Calculated properties

Hg2SnGeAs2P2 [C2] by HSE (remark: doubtful: it includes the strain energy of another functional's geometry) → mixing enthalpy with respect to I-4 Hg2SnGeAs4 and I-4 Hg2SnGeP4 8.834 meV/atom